Simulation summary

r²SCAN+rVV10 predicts that Mg2SnCl6 (space group P-31m) has a Vzz(Mg) of 0.08 ×10²¹ V/m², an EFG asymmetry (Mg) of 0.00, a magnitude of e²qQ/h at the Mg site of 0.385 MHz, a highest nuclear quadrupole resonance frequency of magnesium of 0.115 MHz, a Vzz(Sn) of -0.87 ×10²¹ V/m² and an EFG asymmetry (Sn) of 0.00.